PET-OMat-S (machine-learned potential) run on TiMnCoGe in F-43m finished: speed of sound (longitudinal, polycrystalline) = 6.662 km/s, transverse sound velocity v_t of the polycrystalline aggregate = 3.823 km/s, elastic-constant Debye temperature T_D = 547.9 K